crystal, symmetry, functional, result
Mg5Y3, "I4/mmm, #139", DFT (PBEsol), volume of the unit cell (Z = 2) 406.3 Å³; volume per atom 25.39 Å³
rock-salt BaS, -, PET-OMAD-S (machine-learned potential), unit cell volume 255.5 Å³; number of formula units Z 4
PtTiCu2, "Cmmm, #65", HSE06 hybrid DFT, unit cell volume 110.6 Å³; number of atoms in the cell 8; volume per atom 13.83 Å³
Cs4Ni2Ti2O9, "C2, #5", r²SCAN+U, cell volume V 588.5 Å³; number of atoms in the cell 34
Al2BP3, "Imm2, #44", DFT-LDA, unit cell volume 203.7 Å³; number of atoms in the cell 12
CdAsO2F, P21/m, r2SCAN meta-GGA, volume of the conventional unit cell 146.6 Å³; number of atoms in the cell 10
trigonal Mg3Sb2, -, DFT-LDA, unit cell volume (5 atoms) 126.6 Å³; volume per atom 25.31 Å³
Sc2Ni3P4, "Cmce, #64", r2SCAN meta-GGA, unit cell volume 483.8 Å³; number of atoms in the cell 36
Sc4MnSi3, "I4/mcm, #140", DFT (PBE), unit cell volume (Z = 4) 553.6 Å³
PtCu2, "P21/m, #11", PET-OMAD-S (machine-learned potential), unit cell volume (6 atoms) 76.27 Å³; volume per atom 12.71 Å³
Ba6InGaO10, "I-42m, #121", r2SCAN meta-GGA, cell volume (36 atoms) 638.8 Å³
Heusler LuPd2In, -, LAK, unit cell volume (Z = 4) 314.7 Å³
YLaAgCu, "F-43m, #216", DFT (PBEsol), volume of the conventional unit cell (16 atoms) 374.7 Å³
BaC2, P6/mmm, r²SCAN+D3(BJ), cell volume V (Z = 1) 38.71 Å³
Zn2Cd2S3Se, "Pmm2, #25", HSE06 hybrid DFT, unit cell volume 186.9 Å³; number of formula units Z 1
Ag2TiAl, "P2/m, #10", r2SCAN meta-GGA, cell volume V 200.8 Å³; number of atoms in the cell 12
LiY2AlO, P4/mmm, r2SCAN meta-GGA, unit-cell volume (5 atoms) 92.95 Å³
RuRh3, Pmmm, PET-OMAD-S (machine-learned potential), conventional cell volume 53.75 Å³; number of formula units Z 1
Mg3Y4Ga, P4/mmm, r2SCAN meta-GGA, cell volume 210.1 Å³; number of formula units Z 1
BaRh2In2, I4/mmm, r2SCAN meta-GGA, conventional cell volume 240.6 Å³; number of formula units Z 2
Bi4Ta2O11, "P-1, #2", HSE06 hybrid DFT, cell volume 498.4 Å³; number of atoms in the cell 34
Co2AlSi2, "P-3m1, #164", r2SCAN meta-GGA, unit-cell volume 60.10 Å³; number of atoms in the cell 5
ZrOTe, F-43m, r2SCAN meta-GGA, unit-cell volume 257.7 Å³; number of atoms in the cell 12
Cd2Te3I2Br2, "P-3m1, #164", r²SCAN+D4, volume of the unit cell 603.0 Å³; number of formula units Z 2
Ge3SO6, "Cmcm, #63", DFT-LDA, unit cell volume (40 atoms) 565.1 Å³; volume per atom 14.13 Å³
KCu2VSe4, "Ama2, #40", DFT (PBE), unit-cell volume (32 atoms) 822.4 Å³
Ga3Al2P4Bi, R3m, GFN1-xTB (tight binding), unit cell volume (hexagonal axes) 736.2 Å³; number of atoms in the cell 30; volume per atom 24.54 Å³
BaGaPO, "P3m1, #156", mBEEF, unit cell volume 87.74 Å³; number of atoms in the cell 4; volume per atom 21.94 Å³
monoclinic Cu2SiS3, "Cc, #9", r²SCAN+D3(BJ)-ATM, volume of the conventional unit cell 413.0 Å³; number of atoms in the cell 24
ZrFePd2, I4/mmm, SevenNet-l3i5 (machine-learned potential), volume of the unit cell (8 atoms) 125.4 Å³; volume per atom 15.68 Å³
Cu3Sc2AlO6, P63/mcm, r2SCAN meta-GGA, unit cell volume (Z = 2) 282.0 Å³; volume per atom 11.75 Å³
Pb2TeSe6, "C2/m, #12", r2SCAN meta-GGA, conventional cell volume 513.4 Å³; number of formula units Z 2